Computed values

NaVMoO6 (space group Cm) | r²SCAN | bulk modulus: 59 GPa
MoZrC2 (space group P-6m2) | GGA-PBEsol | volume: 11.2 Å³ per atom
Ir2LaB2 (space group Fddd) | GGA-PBE | density: 11.70 g/cm³ | energy above competing phases: -50 meV/atom | cohesive energy: 7.03 eV/atom | states at Fermi level: 0.44 per eV per atom
LaCl (space group P6_3/mmc) | r2SCAN+rVV10 | energy of formation: -1.85 eV per atom
CsBF4 (space group P4/n) | r²SCAN | density: 3.67 g/cm³ | cohesive energy: 4.98 eV/atom [experimental value: CsBF4 (barite type, Pnma): density 3.305 g/cm³]
Zn4Y3CsSe2 (space group R-3m) | r2SCAN, from the Fermi surface | mean plasma frequency: 2.23 eV
LiTi2 (space group P6_3/mmc) | PET-OMat-S (machine-learned potential) (remark: without LO-TO splitting) | top optical phonon: 451 cm⁻¹
Sb2Se3 (space group Pnma), sheet, N = 2 layers | PBE+D3(BJ) | cleavage energy: 0.56 J/m²
W2LiN4H3 (space group R3m) | vdW-DF3-opt2 | volume: 8.3 Å³ per atom
AlGaAs2 (space group R-3m) | GGA-PBEsol | density of states within about 0.2 eV of the Fermi level: 0.493 states/eV per atom | mean Fermi velocity: 7.388 10⁵ m/s | shear modulus (Hill average): 20.49 GPa | Young's modulus (Hill average): 56.83 GPa | elastic constant C11: 112.0 GPa | elastic constant C12: 65.18 GPa
AlCuNi (space group P3m1) | MACE-MPA-0 (machine-learned potential) | elastic constant C44: 50.80 GPa | Poisson's ratio (Hill average): 0.335 | longitudinal speed of sound in a polycrystal: 5.424 km/s | transverse speed of sound in a polycrystal: 2.699 km/s | elastic Debye temperature: 389.2 K
AgTi2As3O12 (space group R-3c) | r²SCAN | density: 4.01 g/cm³ | energy above competing phases: -12 meV/atom | cohesive energy: 4.95 eV/atom